At the DFT (r2SCAN) level, Ba4CrCuF12 (C2/m) shows a unit cell volume of 562.0 Å³ and a number of formula units Z of 2.
According to PET-OMat-S (machine-learned potential), TaNbC₂ (P4/mmm, #123) has a conventional cell volume of 45.31 Å³, a number of formula units Z of 1 and a volume per atom of 11.33 Å³.
According to PET-MAD-S 1.6 (machine-learned potential), Hf₃VC₄ (Pm-3m, #221) has a cell volume V of 93.44 Å³ and a number of atoms in the cell of 8.
According to r2SCAN+D4, GeO (Pnma, #62) has a volume of the conventional unit cell of 125.0 Å³ and a number of atoms in the cell of 8.
According to DFT-PBE, HgGeNAs (P3m1) has a unit-cell volume (4 atoms) of 82.72 Å³ and a volume per atom of 20.68 Å³.
At the DFT (r2SCAN) level, SrCo₂Ga₉ (P6/mmm, #191) shows a unit cell volume (Z = 1) of 205.0 Å³.
At the DFT (r2SCAN) level, Mn₄Fe₃CoAl₄ (I4mm, #107) (remark: doubtful: the cell isn't fully relaxed) shows a unit cell volume of 306.1 Å³ and a number of atoms in the cell of 24.
At the DFT-PBE level, cubic Laves phase HfW₂ shows a unit cell volume (24 atoms) of 442.6 Å³.
At the r2SCAN0 level, PbS (P63/mmc) shows a unit-cell volume of 106.8 Å³, a number of formula units Z of 2 and a volume per atom of 26.69 Å³.
At the SevenNet-0 (machine-learned potential) level, TiNi₂Pt (P4/mmm, #123) shows a unit cell volume of 52.34 Å³ and a number of atoms in the cell of 4.
At the DFT-PBE level, AcRh (Cmcm, #63) shows a unit cell volume of 209.9 Å³ and a number of atoms in the cell of 8.
At the DFT (r2SCAN) level, ZrTi₂N (Cmmm, #65) shows a cell volume V of 121.5 Å³ and a number of formula units Z of 2.
According to DFT (r2SCAN), BaPt₃Si (P4/nmm, #129) has a cell volume of 198.0 Å³, a number of formula units Z of 2 and a volume per atom of 19.80 Å³.
According to r2SCAN+rVV10, cubic Cs₂ZrI₆ has a unit cell volume of 1560 Å³ and a number of formula units Z of 4.
At the PBE+D3 level, alpha-SnO (P4/nmm) shows a unit cell volume (4 atoms) of 74.26 Å³.
According to DFT-PBE, Y₄HfZr₃O₁₄ (R-3m, #166) has a volume of the unit cell (hexagonal axes) of 877.6 Å³, a number of formula units Z of 3 and a volume per atom of 13.30 Å³.